Sr3Ru2O9 in P-1, (110) surface, ending in O over Sr2O4, O and 2 O, from the bulk band edges by HSE → surface electron affinity 4.31 eV
triclinic La5 Mo2 O12 in P1, triclinic, (010) face, outermost layer 2 La, subsurface 4 O, from the bulk band edges by HSE → surface electron affinity 0.64 eV
MgB12C2 in Imma, (011) surface, ending in 2 B over Mg, from the bulk band edges by HSE → surface electron affinity 2.81 eV
monoclinic Ir1 O4 Sr1 in C2/c, monoclinic, (010) face, outermost layer SrO₂, subsurface Ir, from the bulk band edges by r²SCAN → surface electron affinity 3.57 eV
thallous fluoride, slab model of the (010) surface, approx. thickness 9 Å, Cs instead of the outermost Tl by DFT-LDA → electron affinity 1.26 eV
triclinic C₁₆H₂₆Cu₂N₄O₁₂ in P-1, triclinic, (010) face, outermost layer H, subsurface O (out of HO), 2 H, HO (out of H₂O), 4 H (out of 6 H), C, HO (out of H₂O) and H, from the bulk band edges by r2SCAN+rVV10 → surface electron affinity 3.84 eV
diarsenic trioxide, point defect Si_As (site 2 of 2) in a sheet, substitution level 1/8 by HLE17 (remark: doubtful) → electron affinity 3.47 eV
rhombohedral barium bismuth oxide in R-3, rhombohedral, (11-20) face, 12.4 Å slab by GGA-PBEsol → surface electron affinity 4.46 eV
CaSeO4 in Cmce, (110) surface, ending in O over O and CaSe, from the bulk band edges by r²SCAN → surface electron affinity 3.75 eV
tetragonal Ba4 O1 Rb1 Sb3 in I4/mcm, tetragonal, (100) face, outermost layer 2 Ba, subsurface Sb, from the bulk band edges by r2SCAN+rVV10 → surface electron affinity 1.28 eV
monoclinic Cr1 Mn1 O6 Y2 in P2₁/c, monoclinic, (111) face, outermost layer O, subsurface 3 O, from the bulk band edges by r2SCAN+U → surface electron affinity 4.37 eV
tetragonal zinc indium telluride in I-4, tetragonal, (001) face, outermost layer a half-occupied layer of In, subsurface 2 Te, from the bulk band edges by r2SCAN+rVV10 → surface electron affinity 3.70 eV
orthorhombic B1 Mn3 O5 in Pbam, orthorhombic, (001) face, outermost layer Mn₃O₆B₂, subsurface Mn₃O₄, from the bulk band edges by r2SCAN+U → surface electron affinity 4.10 eV
triclinic Ag1 B1 Se2 in P-1, triclinic, (01-1) face, outermost layer Se, subsurface B and Ag, from the bulk band edges by r2SCAN+rVV10 → surface electron affinity 4.54 eV
tetragonal Nb1 O6 Ta2 in P4₂/mnm, tetragonal, (100) face, 9.9 Å slab by HSE → surface electron affinity 4.56 eV
orthorhombic Mg1 N2 Sr2 in Ibam, orthorhombic, (101) face, outermost layer Sr, subsurface N, from the bulk band edges by r²SCAN → surface electron affinity 0.93 eV
Ga3Al2P4Sb in Cm, (010) surface, 5.9 Å film by HSE → surface electron affinity 4.81 eV
orthorhombic Ba1 F6 Te1 in Fdd2, orthorhombic, (010) face, outermost layer F, subsurface F, from the bulk band edges by r²SCAN → surface electron affinity 2.74 eV
aluminum trichloride, freestanding sheet by r2SCAN+rVV10 → electron affinity 1.99 eV
tetragonal Ca1 P2 Si1 in P4₁2₁2, tetragonal, (001) face, outermost layer 2 P, subsurface Ca, from the bulk band edges by r²SCAN → surface electron affinity 4.02 eV
pyrite-type ruthenium disulphide in Pa-3, cubic, (111) face, outermost layer 3 S, subsurface S, from the bulk band edges by r²SCAN → surface electron affinity 5.75 eV
rhombohedral bismuth(III) telluride in R-3m, rhombohedral, (0001) face, outermost layer Te, subsurface Bi, from the bulk band edges by r2SCAN+rVV10 → surface electron affinity 4.48 eV [observed: Bi2Te3 (R-3m): surface electron affinity 5.2 eV]
CdZnSe2 in P3m1, (10-10) surface, ending in CdSe over ZnSe, from the bulk band edges by HSE → surface electron affinity 4.23 eV
KBaPO4 in Pnma, (001) surface, ending in Ba over 2 O, from the bulk band edges by r²SCAN → surface electron affinity -1.23 eV
orthorhombic perovskite gadolinium orthogallate, (001) face, outermost layer O, subsurface 2 O and Gd, from the bulk band edges by r²SCAN → surface electron affinity 1.60 eV
tetragonal aluminium arsenate in I-4, tetragonal, (100) face, outermost layer O, subsurface O and AlAs, from the bulk band edges by r²SCAN → surface electron affinity 5.12 eV
tetragonal Al1 P1 Se4 in P-42c, tetragonal, (001) face, outermost layer 2 Se, subsurface AlP, from the bulk band edges by HSE → surface electron affinity 3.79 eV
CuAl5S8 in F-43m, (110) surface, ending in S (out of AlS2) over AlS (out of AlS2) and CuAl3S4, from the bulk band edges by r²SCAN → surface electron affinity 4.03 eV
alpha-cristobalite beryllium difluoride, (001) face, 6.6 Å slab by HSE → surface electron affinity 1.92 eV
SbAs3Se6 in P21/m, (10-2) surface, ending in Se over Sb, from the bulk band edges by r2SCAN+rVV10 → surface electron affinity 4.48 eV
trigonal Mg3 O11 Ta6 in P-3m1, trigonal, (01-11) face, outermost layer Mg, subsurface Ta, from the bulk band edges by HSE → surface electron affinity 1.29 eV
chalcopyrite silver gallium ditelluride, (110) face, outermost layer Te, subsurface AgGa, from the bulk band edges by r2SCAN+rVV10 → surface electron affinity 4.35 eV